Simulation summary

KRb3Cu2Au2Cl4Br8 (P-4m2) by MACE-MPA-0+D3(BJ) (machine-learned potential) -> unit cell volume 597.2 Å³, number of formula units Z 1
LiNbO3-type ZnGeO3 (R3c) by HSE06 -> unit cell volume (hexagonal axes, Z = 6) 284.1 Å³
In3 Ni1 Pd2 (P3m1) by SevenNet-l3i5 (machine-learned potential) -> conventional cell volume 116.8 Å³, number of formula units Z 1, volume per atom 19.46 Å³
Pb2HgTe2Cl2 (C2/m) by HSE06 (remark: doubtful: it relaxed to a cell whose proportions differ from the given one's by over 8%) -> conventional cell volume (14 atoms) 519.0 Å³